{"compound": "orthorhombic Bi3InS6", "space_group": "Cmc2_1, orthorhombic", "method": "r2SCAN+rVV10 shifted to the HSE06 gap", "refractive index at long wavelengths": 3.27, "electronic permittivity": 10.7, "refractive index at 589 nm": 3.98, "birefringence at long wavelengths": 0.073, "birefringence at 589 nm": 0.128, "onset of direct absorption at 1 per μm [eV]": 2.24}